TASK predicts that Ca2CdP2 (Cmc21) has a theoretical TASK lowest direct band gap minus fundamental band gap of 0.11 eV. TASK predicts that VPO5 (vanadium oxyphosphate) (C2/c) has a theoretical TASK lowest direct band gap minus fundamental band gap of 0.00 eV.